Calculated properties

SnSe2 (tin diselenide) (space group P6_3/mmc, no. 194)
functional: rev-vdW-DF2
cell volume: 150.1 Å³
number of formula units Z: 2

ZnCN2 (zinc cyanamide) (space group I-4m2, no. 119)
functional: r2SCAN meta-GGA
cell volume: 103.9 Å³
number of atoms in the cell: 8
volume per atom: 12.99 Å³

intermetallic AgPdSn (space group I4/mmm, no. 139)
functional: GGA-PBEsol
cell volume: 218.3 Å³
number of formula units Z: 4

NaCl-type indium monotelluride
functional: GGA-PBE
cell volume: 247.4 Å³
number of formula units Z: 4

lanthanum silver gallium oxide La8AgGa15O36 (space group P2, no. 3)
functional: r²SCANh
cell volume: 789.6 Å³
number of atoms in the cell: 60
volume per atom: 13.16 Å³

magnesium gallium silicide Mg2GaSi (space group Amm2, no. 38)
functional: PET-OMat-S (machine-learned potential)
cell volume: 156.1 Å³
number of formula units Z: 2
volume per atom: 19.52 Å³

marcasite-type ruthenium diantimonide (space group Pnnm, no. 58)
functional: GGA-PBEsol
cell volume (6 atoms): 126.1 Å³

GaAl3N2As2 (space group Cm, no. 8)
functional: HSEsol
cell volume: 245.9 Å³
number of atoms in the cell: 16

antiperovskite Sc3InC
functional: rev-vdW-DF2
cell volume: 92.68 Å³
number of formula units Z: 1
volume per atom: 18.54 Å³

C6H9NO6 (space group Cc)
functional: r²SCAN+rVV10
cell volume: 726.0 Å³
number of formula units Z: 4

NbSiP (space group P4/nmm, no. 129)
functional: r2SCAN meta-GGA
cell volume (6 atoms): 91.15 Å³

AgSbS2 (silver antimony sulfide) (space group P4mm, no. 99)
functional: PBEsol+D3(BJ)
cell volume: 80.63 Å³
number of atoms in the cell: 4